First-principles data

Formula; Space group; Theory; Remark; Result
Pd3NiGe2Si2; Pm; DFT (PBE); -; "unit cell volume 122.5 Å³; number of formula units Z 1"
L10 VIr; -; DFT (r2SCAN); -; "unit cell volume 27.46 Å³; number of formula units Z 1"
rhombohedral YScIn2N4; #166; DFT (PBEsol); -; "unit cell volume (hexagonal axes) 303.1 Å³; number of formula units Z 3; volume per atom 12.63 Å³"
monoclinic Al2Si2O7; #11; SevenNet-0 (machine-learned potential); -; "cell volume 232.3 Å³; number of atoms in the cell 22"
orthorhombic LaIn2; #74; DFT (r2SCAN); -; "cell volume 341.4 Å³; number of atoms in the cell 12"
tetragonal La2RuCuSb4; #115; PET-OMat-S (machine-learned potential); -; unit cell volume (Z = 1) 203.2 Å³
tetragonal CeCoPt4Si; #123; DFT (r2SCAN); -; "unit-cell volume 113.8 Å³; number of atoms in the cell 7"
Sr2PtNiO6; R-3; DFT (r2SCAN); -; "unit-cell volume (hexagonal axes) 353.0 Å³; number of atoms in the cell 30; volume per atom 11.77 Å³"
InSbNAs; R3m; MACE-MPA-0 (machine-learned potential); doubtful: it relaxed to a cell whose proportions differ from the given one's by over 8%; "unit cell volume (hexagonal axes) 331.1 Å³; number of formula units Z 3; volume per atom 27.59 Å³"
cubic WMoNiAl; #216; DFT (LDA); -; "unit-cell volume 219.4 Å³; number of formula units Z 4; volume per atom 13.71 Å³"
monoclinic Zn4HgSeTe4; #8; DFT (PBEsol); -; "cell volume V 558.9 Å³; number of atoms in the cell 20"
trigonal Na3ErCl6; #163; r²SCAN+rVV10; -; cell volume (Z = 2) 508.8 Å³
orthorhombic Ra2AgF8; #71; DFT (r2SCAN); -; cell volume (Z = 2) 356.4 Å³
monoclinic In6N5P; #8; DFT (r2SCAN); -; unit cell volume (Z = 2) 410.0 Å³
orthorhombic HgV2O6; #38; MACE-MPA-0+D3(BJ) (machine-learned potential); -; "cell volume 334.1 Å³; number of atoms in the cell 18"
tetragonal ZnSiSb2; #123; DFT (PBEsol); -; "cell volume V (Z = 1) 83.50 Å³; volume per atom 20.87 Å³"